DFT results

At the r2SCAN+U level, Na<sub>4</sub>Cu<sub>3</sub>FeO<sub>8</sub> [C2/m, no. 12] shows a cell volume (Z = 2) of 348.8 Å³.
According to DFT (r2SCAN), KTiHf<sub>2</sub>O<sub>6</sub> [Amm2, no. 38] has a cell volume of 272.3 Å³, a number of formula units Z of 2 and a volume per atom of 13.62 Å³.
According to DFT (r2SCAN), Sr2MgZn2 [C2/c] has a cell volume (20 atoms) of 580.8 Å³ and a volume per atom of 29.04 Å³.
According to r2SCAN+D3(BJ)-ATM, Sc3VO4Br4 [Fmm2] has a unit-cell volume (48 atoms) of 948.9 Å³.
At the r2SCAN+U+rVV10 level, Fr<sub>2</sub>MoBr<sub>6</sub> [Fm-3m, no. 225] shows a volume of the conventional unit cell (Z = 4) of 1256 Å³.
According to DFT (r2SCAN), DyGaO3 [Pnma] has a volume of the conventional unit cell (Z = 4) of 219.6 Å³.
According to r2SCAN+SOC, Na<sub>2</sub>InAlSe<sub>2</sub>S<sub>2</sub> [C2, no. 5] has a unit cell volume (16 atoms) of 418.7 Å³.
According to DFT (r2SCAN), Pd<sub>3</sub>SnSb<sub>2</sub> [P2<sub>1</sub>/m, no. 11] has a conventional cell volume (12 atoms) of 244.2 Å³.
According to DFT-LDA, Hf<sub>3</sub>VB<sub>8</sub> [P6/mmm, no. 191] has a cell volume (Z = 1) of 108.0 Å³.
At the DFT (PBE) level, D03 TaW<sub>3</sub> shows a unit-cell volume (Z = 4) of 264.6 Å³.
According to PET-OMAD-S (machine-learned potential), SrLaCu2Ge12 [I4/mmm] has a unit cell volume (Z = 2) of 639.9 Å³.
At the DFT (r2SCAN) level, Pt<sub>4</sub>Al<sub>3</sub>Ga [Im-3m, no. 229] shows a unit cell volume of 232.0 Å³ and a number of formula units Z of 2.
At the DFT (PBE) level, LaSi<sub>2</sub>TaO<sub>8</sub> [I-4m2, no. 119] shows a cell volume V (24 atoms) of 289.7 Å³ and a volume per atom of 12.07 Å³.
At the PBE+D3(BJ) level, GeHg<sub>2</sub>SnO<sub>5</sub> [P3m1, no. 156] shows a unit cell volume (9 atoms) of 133.5 Å³ and a volume per atom of 14.83 Å³.
According to PET-MAD-S 1.6 (machine-learned potential), In<sub>3</sub>AlP<sub>2</sub>N<sub>2</sub> [Pmm2, no. 25] has a conventional cell volume of 149.2 Å³ and a number of formula units Z of 1.
At the rigid-ion Morse (force field) level, Sn<sub>3</sub>GeO<sub>8</sub> [Pmmm, no. 47] shows a unit-cell volume of 135.8 Å³ and a number of formula units Z of 1.